Calculated properties

r2SCAN, intrinsic part, bands filled at 300 K gives ZrGeTe (P4/nmm, tetragonal) a SHC for spin along the spin-current direction (r2SCAN) of 60 ħ/e S/cm and an intrinsic spin Hall conductivity calculated with r²SCAN of -255 ħ/e S/cm.